DFT results

We ran DFT-PBEsol on Cd₂HgSnS₄ (#25) (same cell size and shape as Cd₂HgZnS₄) and found that its theoretical bandgap energy is 0.62 eV.

When HfTi₂ (#191) is calculated with DFT-r2SCAN (remark: metallic, and in good metals electrons carry most of the heat), the electronic thermal conductivity from the Wiedemann–Franz law at 300 K is 13 W/(m K), the ratio of bulk modulus to shear modulus is 1.62, the v_l is 4.91 km s⁻¹, the v_t is 2.85 km s⁻¹, the mean sound velocity v_m is 3.17 km s⁻¹, the Debye temperature T_D is 352 K and the minimum lattice thermal conductivity is 0.83 W/(m K).

We ran SevenNet-0+D3(BJ) (machine-learned potential) on Ag₂HgSiS₂Se₂ (#42) and found that its volume is 23.9 Å³ per atom.

When HfNi₂Ga (#225) (same cell size and shape as TiNi₂Ga) is calculated with DFT-r2SCAN, the electronic density of states near the Fermi level (within about 0.2 eV) is 0.634 states/eV per atom, the Fermi-surface average of v_F is 3.671 10⁵ m/s, the maximum atom-resolved spin moment is 0.000 Bohr magnetons, the unscreened plasma energy averaged over polarisation directions is 4.494 eV and the orientationally averaged ρλ figure of merit is 9.655 10⁻¹⁶ Ω m².

When WSeS (tungsten sulfide selenide) (#187) is calculated with r²SCAN+rVV10, the effective mass of holes in the a–b plane is 0.69 m₀ and the effective mass of holes in the c direction is 0.88 m₀.

We ran DFT-r2SCAN on Sr₂B₅O₉(OH) (#14) and found that its theoretical minimum vertical gap between the valence and conduction bands is 5.46 eV.

When WMo3Te2Se6 (P-6m2) is calculated with r²SCAN+rVV10, the bulk modulus K is 48 GPa.

We ran r²SCAN + SOC on hole carriers in Ca₂ScGaS₅ (#36) and found that its Seebeck coefficient α for a doping density of 1e+18/cm³ at 600 K is 663 uV/K, its Seebeck coefficient α for a doping density of 1e+19/cm³ at 600 K is 465 uV/K, its Seebeck coefficient α for a doping density of 1e+20/cm³ at 600 K is 276 uV/K and its Seebeck coefficient α for a doping density of 1e+21/cm³ at 600 K is 117 uV/K.